Calculated properties

[r2SCAN+DMFT at 600 K with a fixed double counting, paramagnetic, with an assumed rate for phonons] LiFe₃Te₄ in P4̄3m, cubic, double counting: fixed, bands: r2scan, kelvin: 600: resistivity at 600 K by DMFT = 446 μΩ cm, paramagnet's Seebeck coefficient at 600 K by DMFT = -7 μV/K
[r2SCAN+DMFT at 600 K with a fixed double counting, paramagnetic, with an assumed rate for phonons] TiFe₁₄Al in Cmmm, orthorhombic: resistivity at 600 K by DMFT = 102 μΩ cm, paramagnet's Seebeck coefficient at 600 K by DMFT = 4 μV/K